L12 Pt3Mn (Pm-3m) by PET-OMat-S (machine-learned potential) => unit-cell volume (4 atoms) 60.36 Å³
ordered Al0.75In0.25N (P-43m) by PET-OMAD-S (machine-learned potential) => unit-cell volume 92.91 Å³, number of atoms in the cell 8
Ta2W2CN3 (P3m1) by r2SCAN => unit-cell volume 84.60 Å³, number of atoms in the cell 8
InIrTaLi (F-43m) by PBEsol => unit-cell volume (16 atoms) 247.8 Å³, volume per atom 15.49 Å³
GaReMoC (P-3m1) by HISS => unit-cell volume (8 atoms) 103.1 Å³
BiGa2As (P-4m2) by rMS-RPBEl => unit-cell volume 111.4 Å³, number of atoms in the cell 4
ordered Hf0.5Zr0.5Se2 (P-4m2) by LDA => unit-cell volume (6 atoms) 135.3 Å³
MnB4 (Pnnm) by HISS => unit-cell volume 70.13 Å³, number of atoms in the cell 10, volume per atom 7.013 Å³
RbK5As2 (P3m1) by LDA => unit-cell volume (8 atoms) 275.8 Å³
NiPtGeSi (Pmn21) by MACE-MPA-0 (machine-learned potential) => unit-cell volume (Z = 2) 116.3 Å³
ordered In0.5Ga0.5Te0.5S2.5 (P1) by HSE06 => unit-cell volume 231.8 Å³, number of atoms in the cell 8, volume per atom 28.97 Å³
NiMnP (Pnma) by LDA => unit-cell volume (Z = 4) 126.3 Å³
NbTi4N5 (C2/m) by PBE => unit-cell volume (Z = 2) 196.8 Å³
HfRhPb (Pnma) by PBEsol => unit-cell volume (Z = 4) 236.2 Å³
GaIn2La3 (P-3m1) by r2SCAN => unit-cell volume 177.7 Å³, number of formula units Z 1
AcYSe3 (Pnma) by r2SCAN => unit-cell volume 596.8 Å³, number of atoms in the cell 20, volume per atom 29.84 Å³
RhCu2Al3 (Cmmm) by SCAN+rVV10 => unit-cell volume (12 atoms) 152.6 Å³, volume per atom 12.72 Å³
FeCoNi6 (Fm-3m) by r2SCAN => unit-cell volume 344.3 Å³, number of atoms in the cell 32
AuPtBaAs2 (P4/nmm) by r2SCAN => unit-cell volume 219.4 Å³, number of formula units Z 2
TaInBa2O6 (P4/mmm) by PET-OMAD-S (machine-learned potential) => unit-cell volume 143.0 Å³, number of formula units Z 1
Nb2S (P63/mmc) by r²SCAN+D4 => unit-cell volume 100.6 Å³, number of atoms in the cell 6
TiKTe2 (R3m) by r²SCAN+rVV10 => unit-cell volume (hexagonal axes) 348.0 Å³, number of formula units Z 3, volume per atom 29.00 Å³
AlGa2In3Sb6 (Cm) by LDA => unit-cell volume 739.3 Å³, number of formula units Z 2
Ga3S7 (Pc) by r²SCAN+rVV10 => unit-cell volume (80 atoms) 1845 Å³, volume per atom 23.06 Å³
SnSiGe2 (C2/m) by PBE => unit-cell volume 410.9 Å³, number of formula units Z 4
SiC (P-3m1) by r²SCAN-L => unit-cell volume 85.14 Å³, number of formula units Z 4
Zn5Cd2S7 (R3m) by PBEsol => unit-cell volume (hexagonal axes, 42 atoms) 870.8 Å³, volume per atom 20.73 Å³
NbNaS2 (P-6m2) by PBEsol => unit-cell volume 70.27 Å³, number of atoms in the cell 4
PtCeSi (I41md) by MACE-MPA-0 (machine-learned potential) => unit-cell volume (12 atoms) 252.8 Å³
AlMgYLa (P4mm) by PET-OMat-S (machine-learned potential) => unit-cell volume 109.2 Å³, number of formula units Z 1
AgBaPO4 (I-4) by PBEsol => unit-cell volume (Z = 2) 258.5 Å³
Na3La2AcSe6 (C2/m) by r²SCAN+rVV10 => unit-cell volume (24 atoms) 688.6 Å³